{"formula": "Ag2MgSe4Zr", "sg": "I-4", "case": "keeping the MgAg2TiSe4 lattice", "xc": "HSE12s", "Debye temperature derived from elastic moduli [K]": 144.0}
{"formula": "CsRb3Te2", "sg": "P-4m2", "xc": "DFT-PBEsol", "Debye temperature derived from elastic moduli [K]": 109.2}
{"formula": "Ag3CaGa2", "sg": "Cmmm", "xc": "DFT-PBEsol", "Debye temperature derived from elastic moduli [K]": 276.8}
{"formula": "PbS2Se4Sn5", "sg": "C2/m", "xc": "DFT-PBEsol", "Debye temperature derived from elastic moduli [K]": 247.1}